Simulation summary

Calculations on TaIr on Ge(001) with r2SCAN with HSE06 band edges (remark: this method failed its lab check) yield an n-SBH of 0.57 eV and a p-SBH of 0.08 eV.
Calculations on Pd₂Cu₂Au₃ [No. 12] with DFT (r2SCAN) yield a product of resistivity and electron mean free path along the least favourable axis of 14.0 ×10⁻¹⁶ Ω m².
With r2SCAN+rVV10, we obtain for Ni₂FeTe₆ [No. 12] a maximum sphere-projected spin moment of 1.70 Bohr magnetons.
Calculations on hole carriers in Ca₅Te₄S [No. 71] with r2SCAN + SOC yield a thermopower at 300 K for a doping level of 1e+18 cm⁻³ of 385 μV/K, a thermopower at 300 K for a doping level of 1e+19 cm⁻³ of 199 μV/K, a thermopower at 300 K for a doping level of 1e+20 cm⁻³ of 73 μV/K and a thermopower at 300 K for a doping level of 1e+21 cm⁻³ of 24 μV/K.